Task: estimate the r²SCAN+rVV10 result for trigonal H₃OCdI₂Cl in #164.
Answer: density 4.06 g/cm³ and cohesive energy 2.77 eV/atom

Q: What does HSE06+SOC give for tetragonal PtSrGe₃ in #107?
A: The undoped conductivity over relaxation time (300 K) is 470 ×10¹⁸ per Ω m s, the undoped conductivity over relaxation time (600 K) is 470 ×10¹⁸ per Ω m s and the undoped conductivity over relaxation time (900 K) is 470 ×10¹⁸ per Ω m s.